Formula & Space group & System & Functional & out-of-plane (c-axis) ρλ product [10⁻¹⁶ Ω m²] \\
\hline
tetragonal SrLaRu$_{2}$Ge$_{2}$ & P4mm, no. 99 & - & r2SCAN & 19.75 \\
hexagonal Nb$_{2}$Si & P6$_{3}$/mmc, no. 194 & on the lattice of Hf2Si & r2SCAN & 13.47 \\